First-principles data

SrGeO₃ (C2/c) by r2SCAN → formation enthalpy -2.5 eV per atom
LaYAu2 (Amm2) by r2SCAN → average Bader charge of La 1.50 e, average Bader charge of Y 1.73 e, average Bader charge of Au -1.62 e
GaInSc₂O₆ (P3̄m1) by PBEsol → frequency of the lowest Γ-point optical mode (negative values denote imaginary frequencies) 67.26 cm⁻¹, average high-frequency dielectric constant 4.798, static refractive index n(0) averaged over directions 2.191, birefringence Δn (n_e − n_o) -0.054
chalcopyrite SnCdAs₂ by r2SCAN+rVV10 → DOS(E_F) (with SOC) 0.001 per eV per atom
Mg3IrZn2 (P2/m) by r2SCAN → bulk modulus B 83 GPa
CuPd₆Mo (P4/mmm) by r2SCAN → 4d-projected local density of states at the Fermi level per eV per molybdenum atom 1.27, 4d-projected local density of states at the Fermi level per eV per palladium atom 0.50, 3d-projected local density of states at the Fermi level per eV per copper atom 0.35
zincospiroffite (Zn₂Te₃O₈), Sm substitutional on Te, 8f site at (0.14, 0.2, 0.05) by r2SCAN with HSE06 band edges (remark: further charges may be stable) → free-to-bound emission linewidth at 300 K (electron capture in charge state 0) 0.62 eV
ZrFeGe2 (Cmce) by r2SCAN → shear modulus of elasticity 82 GPa, modulus of elasticity in tension 204 GPa